Sc4BiSb3 in Cmmm was studied in HSE06 hybrid DFT, where its conventional cell volume (Z = 2) equals 410.6 Å³.
Within r2SCAN meta-GGA, InGa2PSb2 in Cm is found to have a unit cell volume of 330.9 Å³ and a number of formula units Z of 2.
In3AlB2P3Sb3 in P31m was studied in DFT (PBEsol), where its conventional cell volume equals 278.4 Å³ and its number of formula units Z equals 1.
Within r2SCAN meta-GGA, AgGa6 in P4/mmm is found to have a unit cell volume (7 atoms) of 127.2 Å³.
Sr2TiNbO6 in I4/m was studied in DFT (PBEsol), where its unit cell volume equals 246.8 Å³ and its number of formula units Z equals 2.
Nb3N2 in R-3c was studied in r2SCAN meta-GGA, where its unit cell volume (hexagonal axes) equals 372.9 Å³, its number of atoms in the cell equals 30 and its volume per atom equals 12.43 Å³.
ZrTiSi2 in Pmc21 was studied in r2SCAN+rVV10, where its unit cell volume equals 129.8 Å³ and its number of formula units Z equals 2.
ScNiPdZn in F-43m was studied in r2SCAN meta-GGA, where its volume of the unit cell (16 atoms) equals 234.4 Å³ and its volume per atom equals 14.65 Å³.
CdSiN2 in I-42d was studied in r2SCAN meta-GGA, where its unit cell volume equals 188.0 Å³ and its number of formula units Z equals 4.
Within r2SCAN+D3(BJ), Sr3Bi2Se6 in R-3m is found to have a unit-cell volume (hexagonal axes, 33 atoms) of 981.7 Å³.
Within DFT (PBEsol), chalcopyrite CuBSe2 in I-42d is found to have a cell volume of 265.7 Å³ and a number of atoms in the cell of 16.
CsRbH2Se2 in P1 was studied in HSE06 hybrid DFT, where its volume of the conventional unit cell equals 196.8 Å³ and its number of formula units Z equals 1.
MnFeCo2Ga4 in C2/m was studied in r2SCAN meta-GGA, where its unit cell volume equals 204.6 Å³, its number of atoms in the cell equals 16 and its volume per atom equals 12.79 Å³.
Within r2SCAN+D3(BJ)-ATM, AgZnInSe3 in P1 is found to have a unit-cell volume of 155.1 Å³ and a number of formula units Z of 1.
Ir4Pd4GeSi7 in Pm was studied in DFT (PBE), where its unit cell volume equals 239.5 Å³, its number of formula units Z equals 1 and its volume per atom equals 14.97 Å³.
Within r2SCAN meta-GGA, PtGa24B7N32 in P1 is found to have a volume of the unit cell (64 atoms) of 657.9 Å³.
InAl2Sb2As in P3m1 was studied in MS2, where its unit cell volume equals 172.8 Å³ and its number of formula units Z equals 1.
Within PET-MAD-S 1.6+D3(BJ) (machine-learned potential), Al2OTe2 in Imm2 (remark: doubtful: it relaxed to a cell whose proportions differ from the given one's by over 8%) is found to have a cell volume V (Z = 2) of 266.6 Å³.
NiSbO(PO4) in P21/c was studied in r2SCAN+U+rVV10, where its unit cell volume equals 397.8 Å³ and its number of atoms in the cell equals 32.
Li2SiF6 in P321 was studied in r2SCAN+D3(BJ), where its unit cell volume (27 atoms) equals 255.3 Å³.
BaCuBi in I41md was studied in r2SCAN meta-GGA, where its unit-cell volume equals 369.1 Å³, its number of formula units Z equals 4 and its volume per atom equals 30.76 Å³.
MoIrAl in Imma was studied in BEEF-vdW, where its conventional cell volume equals 179.9 Å³, its number of atoms in the cell equals 12 and its volume per atom equals 14.99 Å³.
Within r2SCAN+D3(BJ), ZrTaReMoS8 in Pmm2 is found to have a cell volume of 229.2 Å³ and a number of atoms in the cell of 12.
Ba2OsOF6 in Cc was studied in r2SCAN meta-GGA, where its unit cell volume (40 atoms) equals 627.2 Å³.
Within vdW-DF2, Mg3InGe8 in R-3m is found to have a unit cell volume (hexagonal axes) of 897.4 Å³, a number of formula units Z of 3 and a volume per atom of 24.93 Å³.
Within r2SCAN meta-GGA, PdPt4S8 in R-3m is found to have a unit cell volume (hexagonal axes) of 766.0 Å³, a number of formula units Z of 3 and a volume per atom of 19.64 Å³.
Within r2SCAN+U, BaMnTc2O6 in Pmc21 is found to have a volume of the conventional unit cell (20 atoms) of 242.4 Å³.
ScAgSSe in R-3m was studied in N12, where its unit cell volume (hexagonal axes) equals 487.3 Å³ and its number of atoms in the cell equals 24.
TaAu in P4/mmm was studied in DFT (PBEsol), where its volume of the unit cell equals 33.93 Å³, its number of formula units Z equals 1 and its volume per atom equals 16.97 Å³.
Within PET-OMAD-S (machine-learned potential), NaBaAgSnTe2S2 in C2 is found to have a unit cell volume (Z = 2) of 456.6 Å³.
Within DFT (PBEsol), Ta2V2GaGe in C2/m is found to have a unit cell volume (12 atoms) of 177.4 Å³.
Within DFT (PBEsol), Zr2TiCo6P6 in Fmmm (remark: doubtful: it relaxed to a cell whose proportions differ from the given one's by over 8%) is found to have a conventional cell volume of 733.0 Å³ and a number of atoms in the cell of 60.